Calculated properties

- hexagonal barium yttrium palladium boride (BaYPd₈B₂) [P6/mmm, #191]: r2SCAN meta-GGA mean Bader basin volume (Ba) 23.5 Å³, mean Bader basin volume (Y) 15.3 Å³, mean Bader basin volume (Pd) 18.3 Å³, mean Bader basin volume (B) 7.2 Å³
- hexagonal barium magnesium silicide (Ba₅Mg₁₉Si₁₂) [P-62m, #189]: r2SCAN meta-GGA mean Bader basin volume (Ba) 27.9 Å³, mean Bader basin volume (Mg) 7.5 Å³, mean Bader basin volume (Si) 46.0 Å³
- triclinic C₁₈H₁₂N₂O₄ [P-1, #2]: r2SCAN+rVV10 mean Bader basin volume (C) 9.5 Å³, mean Bader basin volume (H) 6.3 Å³, mean Bader basin volume (O) 16.5 Å³, mean Bader basin volume (N) 22.8 Å³
- monoclinic silver bismuth tin selenide (AgBiSn₂Se₄) [P2/m, #10]: r2SCAN+rVV10 mean Bader basin volume (Ag) 20.1 Å³, mean Bader basin volume (Bi) 24.3 Å³, mean Bader basin volume (Sn) 22.9 Å³, mean Bader basin volume (Se) 28.6 Å³